DFT results

Compound; Space group; System; Functional; Lowest q = 0 optical phonon frequency ν_opt (minus sign if imaginary) [cm⁻¹]
Ti5Mo3; #25; -; PET-OMat-S (machine-learned potential); 109.0
ZrSi2C3; Imm2; -3.6% biaxial strain in the (100) plane; r²SCAN; 187.2
C15 NbCr2; Fd-3m; +2.4% uniaxial strain along [110]; PET-OMat-S (machine-learned potential); 180.6
Al6NP2As3; #156; -; PBEsol; 46.82
BaNi2Cd; #166; -; PBEsol; 51.28
ordered Mg0.5Zn0.5PbAs2; #82; -; r²SCAN; 48.82
Cd4SSe3; Pmn21; at 6 GPa; Hartree-Fock; 34.07
RuAl2; Fddd; -0.75% uniaxial strain along [010]; r²SCAN; 131.3